GFN1-xTB (tight binding) run on Si7C in P3m1, #156 finished: cell volume (Z = 1) = 154.3 Å³
r2SCAN+rVV10 run on Mg3HgTe4 in R3m, #160 finished: cell volume (hexagonal axes, 24 atoms) = 809.5 Å³
PBEsol run on Ca2OPo in P4/nmm finished: cell volume (8 atoms) = 185.6 Å³, volume per atom = 23.20 Å³
SevenNet-l3i5 (machine-learned potential) run on BaCaBO3F in P-6 finished: cell volume (7 atoms) = 107.9 Å³
PBEsol run on Ag3PS3 in R3c, #161 finished: cell volume (hexagonal axes, 42 atoms) = 843.8 Å³
PET-MAD-S 1.6+D3(BJ) (machine-learned potential) run on Cd4TeS3 in P-43m, #215 finished: cell volume = 217.3 Å³, number of formula units Z = 1
r2SCAN run on SrBe2F6 in C2/c finished: cell volume = 411.1 Å³, number of formula units Z = 4
r2SCAN run on LiTaW3N6 in P6322 finished: cell volume = 224.0 Å³, number of formula units Z = 2